Computed values

r2SCAN+U and HSE06 run on CaMn2F6 (space group P42/mnm, tetragonal) finished: highest polar LO phonon frequency = 501 1/cm